Calculated properties

r2SCAN+rVV10 run on MgNiAl6Nb2V6O32 (R3) finished: cell volume V (hexagonal axes, 144 atoms) = 1725 Å³
r²SCAN run on Ac2Ti3Si2O13 (#8) finished: cell volume V = 506.4 Å³, number of formula units Z = 2